Computed values

[r2SCAN+U] β-chromium oxyhydroxide (space group Pmn2_1): C44 = 166 GPa, C55 = 97.5 GPa, C66 = 111 GPa
[DFT (r2SCAN)] wesselsite (strontium copper tetrasilicate): one-dimensional rms displacement of Sr atoms at 298 K = 0.094 Å, one-dimensional rms displacement of Cu atoms at 298 K = 0.082 Å, one-dimensional rms displacement of Si atoms at 298 K = 0.080 Å, one-dimensional rms displacement of O atoms at 298 K = 0.125 Å
[DFT (r2SCAN)] SrSF (space group Cmce): root-mean-square displacement of fluorine atoms along a at 298 K = 0.110 Å, square root of the b-axis mean-square displacement of F at 298 K = 0.106 Å, root-mean-square displacement of fluorine along the c axis at 298 K = 0.107 Å
[r2SCAN+U+rVV10] CdIn2CrCl6 (space group I4/m): electron effective mass mn* (density of states) = 1.1 m₀, effective density of states in the conduction band at 300 K = 2.9e+19 cm^-3, energy offset of the next same-spin conduction band = 1.24 eV, separation between the spin-up and spin-down conduction band minima = 1.05 eV, hole effective mass = 1.5 m₀, mdh* = 1.0 m₀
[DFT (r2SCAN)] Cs4Pu3O10 (cesium plutonium oxide) (space group Amm2): formation energy relative to the convex hull = 72 meV per atom, cohesion energy = 4.98 eV per atom, ρ = 7.52 g/cm3, E_form (SOC) = -2.641 eV per atom
[DFT (r2SCAN)] CuAg12Au5 intermetallic (space group C2/m): Fermi-level DOS including spin-orbit effects = 0.23 per eV per atom
[DFT (r2SCAN)] Ca3Au2In3 (space group P-62m): partial DOS of Ca 3d states at EF per eV and Ca atom = 0.34, partial DOS of Au 5d states at EF per eV and Au atom = 0.043, partial DOS of In 5s states at EF per eV and In atom = 0.056, partial DOS of In 5p states at EF per eV and In atom = 0.50
[r2SCAN+rVV10] K2Np2HfSe6 (potassium neptunium hafnium selenide) (space group C2/m): NN Hf–Se separation = 2.70 Å, NN Np–Se separation = 2.92 Å, NN K–Se separation = 3.26 Å
[DFT (r2SCAN)] Sm2Zn6Ge3 (space group P-62m), (10-10) surface, ending in half a plane of Zn2Ge over Zn: mean of the two principal surface stresses (tension positive) = 1.3 N/m
[PET-OMAD-S (machine-learned potential)] Ni2PtAg3Bi6 intermetallic (space group R-3), (0001) biaxial strain, ε∥ = +1%, ε⊥ = 0 (remark: without LO-TO splitting): top zone-centre optical mode = 168 cm-1
[DFT (r2SCAN)] TiGe3N5 (space group P2_1/m) (remark: the magnetic order is undecided): magnetization M = 0.02 μ_B/atom
[DFT (r2SCAN)] PaNp2S6 (space group Immm): worst-axis ρ0λ = 237 ×10⁻¹⁶ Ω m², spin polarisation of the current = 100 %
[r2SCAN+rVV10] C8H15F3N4O4 (space group P2_1): formation energy relative to the convex hull = 174 meV per atom, cohesion energy = 4.46 eV per atom, ρ = 1.63 g/cm3
[r2SCAN+rVV10] La3N2I3 (space group Cmcm): Vzz(N) = -0.83 ×10²¹ V/m², asymmetry parameter η of the N EFG tensor = 0.56, abs(CQ) for N = 0.410 MHz, highest pure quadrupole resonance frequency of nitrogen = 0.365 MHz
[DFT-PBEsol] Rb2AgAuS2 (rubidium silver gold sulfide) (space group P-6m2): formation enthalpy = -0.63 eV per atom
[DFT (r2SCAN)] Au2GaSn (space group Pmmn): absorption cross section per unit volume of a small sphere in water from 400 to 700 nm = 10 μm²/μm³, absorption cross section per unit volume of a small sphere in water from 700 to 1350 nm = 2.6 μm²/μm³